DFT results

spinel trinickel tetrasulfide by DFT-r2SCAN => volume of the unit cell (Z = 8) 836.1 Å³
Hg1 Pb2 Se1 Te2 in Imm2 by DFT-r2SCAN => volume of the unit cell (12 atoms) 371.4 Å³